- VAu5 in Cmmm: DFT (r2SCAN) nearest-neighbour Au–Au distance 2.84 Å, d_NN(V–Au) 2.84 Å
- FeMgSc2 in P4/mmm: DFT-LDA density of states within about 0.2 eV of the Fermi energy 0.525 states/eV per atom
- Ag3Sn in I4/mmm: PBEsol + SOC unscreened plasma energy ħω_pl 6.9 eV, Fermi velocity v_F (rms) 1.00 ×10⁶ m/s, sum of the spin-up and spin-down DOS at the Fermi energy 0.33 per eV per atom, EPC constant λ 0.37, electron–phonon transport coupling constant λ_tr 0.39, phonon energy at which the cumulative transport electron-phonon coupling reaches half its total 9.4 meV
- AsCdPSi in Cc: DFT (r2SCAN) ΔE_f -0.24 eV/atom
- OTeV in Pmmn: r2SCAN+rVV10 ρλ figure of merit along the worst transport axis 106 ×10⁻¹⁶ Ω m², degree of spin polarization of the current -23 %
- Au2NiZn3Zr3 in P-62m: DFT (r2SCAN) Drude plasma energy ħΩ_p 3.06 eV, √⟨v_F²⟩ 2.74 ×10⁵ m/s, electrical resistivity times electron MFP 16.0 ×10⁻¹⁶ Ω m², lowest free-carrier plasma energy 1.66 eV, max. plasma freq. 4.75 eV, ρλ product along the best axis 7.17 ×10⁻¹⁶ Ω m²
- NiRhRu4(11-20) slab in P3m1, 5.3 Å thick film: DFT (PBEsol) surface energy σ 3.43 J m-2
- AuCa2Sr in P4/mmm, neutral missing Sr atom (V_{Sr}), 32-atom host supercell: DFT (r2SCAN) density of states within about 0.4 eV of the Fermi energy 0.878 states/eV per atom